DFT results

Cd3SiGe2N6 (C2/m) by DFT (r2SCAN) => volume of the conventional unit cell 256.7 Å³, number of atoms in the cell 24
La2 Sb1 (I4/mmm) by DFT (r2SCAN) => volume of the unit cell 396.4 Å³, number of formula units Z 4
Mg5ZnS6 (C2/m) by WC => unit cell volume 419.2 Å³, number of atoms in the cell 24, volume per atom 17.47 Å³
As2 K4 Pd1 Pt1 (C2/m) by r2SCAN+rVV10 => unit cell volume 430.1 Å³, number of atoms in the cell 16
Rb3 Sc1 Se6 U2 (C2/m) by r2SCAN+rVV10 => unit-cell volume 730.8 Å³, number of atoms in the cell 24
Li1 Sb1 Sr1 (Pnma) by HSEsol => cell volume V (12 atoms) 319.4 Å³
Cl4 F2 K2 Se1 (I4/mmm) by SevenNet-l3i5 (machine-learned potential) => unit cell volume 458.4 Å³, number of atoms in the cell 18, volume per atom 25.47 Å³
Al1 Mg2 N1 O2 (I4/mmm) by DFT (r2SCAN) => unit-cell volume 106.8 Å³, number of atoms in the cell 12, volume per atom 8.900 Å³